First-principles data

MnOF [No. 92] was studied in r2SCAN+U, where its NN Mn–O separation equals 1.91 Å and its NN Mn–F separation equals 1.95 Å.

Within r²SCAN, Pd3Pt5 [No. 166] is found to have a d_NN(Pd–Pd) of 2.77 Å, a NN Pd–Pt separation of 2.77 Å and a d_NN(Pt–Pt) of 2.77 Å.